compound & space group & functional & result \\
\hline
K2CoF5 & P4/mmm, No. 123 & r2SCAN+U & cell volume 134.4 Å³; number of atoms in the cell 8; volume per atom 16.80 Å³ \\
LaRu2Si2 & I4/mmm, No. 139 & HSE06 & unit-cell volume (10 atoms) 176.8 Å³; volume per atom 17.68 Å³ \\
InZr2Se4 & P2/m, No. 10 & r2SCAN+rVV10 & conventional cell volume 195.0 Å³; number of formula units Z 1 \\
wurtzite AlSb & P63mc, No. 186 & LDA & unit cell volume 113.5 Å³; number of formula units Z 2 \\
SrCaO4 & P2/c, No. 13 & PBEsol & volume of the conventional unit cell 162.9 Å³; number of formula units Z 2 \\
BaBeSb2 & P4/nmm, No. 129 & r2SCAN+rVV10 & volume of the unit cell (Z = 2) 223.9 Å³; volume per atom 27.99 Å³ \\
Sc2AlSiSe4 & P-3m1, No. 164 & HSE06 & unit cell volume (16 atoms) 413.1 Å³; volume per atom 25.82 Å³ \\
Pd2AgZn & P-1, No. 2 & PET-MAD-S 1.6 (machine-learned potential) & unit cell volume 60.48 Å³; number of formula units Z 1 \\
Ni3AgCu4 & P2/m, No. 10 & PBEsol & cell volume V 92.89 Å³; number of atoms in the cell 8 \\
TiTaNbCo9 & Amm2, No. 38 & PBE & cell volume 284.9 Å³; number of atoms in the cell 24 \\
AgCu3 & Pmmm & r2SCAN & unit cell volume (4 atoms) 52.00 Å³; volume per atom 13.00 Å³ \\
Ta4BSe8 & R3m, No. 160 & r2SCAN & conventional cell volume (hexagonal axes, 39 atoms) 796.8 Å³ \\
BaPbSn2O6 & Cm, No. 8 & r2SCAN & unit-cell volume 279.3 Å³; number of formula units Z 2 \\
CaCuAu3 & I4mm & r2SCAN & unit cell volume 198.9 Å³; number of atoms in the cell 10 \\
BiSbI6 & R3, No. 146 & PET-OMat-S+D3(BJ) (machine-learned potential) & unit cell volume (hexagonal axes) 989.3 Å³; number of formula units Z 3 \\
VZn2Ga & P4/mmm, No. 123 & r2SCAN & unit cell volume 54.75 Å³; number of formula units Z 1 \\